Simulation summary

compound, symmetry, functional, result, lab value
Cu1 K2 Nb1 Se4, Fddd, r²SCAN, mass per unit volume 3.87 g/cm^3; E_compound − E_competing phases -4 meV/atom; crystal binding energy relative to isolated atoms 3.88 eV per atom, -
GdFeNiCu, R3m, r²SCAN, mass per unit volume 9.00 g/cm^3; E_compound − E_competing phases 82 meV/atom; crystal binding energy relative to isolated atoms 4.43 eV per atom; N(E_F) 0.79 per eV per atom, -
gadolinium aluminate (GdAlO3), R-3c, r²SCAN, mass per unit volume 7.49 g/cm^3, "GdAlO3 (perovskite, Pnma): density = 7.44 g/cm³"
Br4 Cu1 Fe1, P-42c, r2SCAN+U+rVV10, mass per unit volume 4.38 g/cm^3, -
Bi7 Te1, Pnnm, r2SCAN+rVV10, mass per unit volume 9.44 g/cm^3; E_compound − E_competing phases 28 meV/atom; crystal binding energy relative to isolated atoms 2.57 eV per atom; N(E_F) 0.15 per eV per atom, -
Ge5SbTe7, Cm, r2SCAN+rVV10, mass per unit volume 6.27 g/cm^3; E_compound − E_competing phases 59 meV/atom; crystal binding energy relative to isolated atoms 3.15 eV per atom; N(E_F) 0.41 per eV per atom, -
Cr2 Hf1 S6 Sc1, R3, r²SCAN, mass per unit volume 4.42 g/cm^3, -
Al1 Cd2 Li1 S6 Zn2, I-42d, r2SCAN+rVV10, mass per unit volume 3.81 g/cm^3; E_compound − E_competing phases 7 meV/atom; crystal binding energy relative to isolated atoms 3.55 eV per atom, -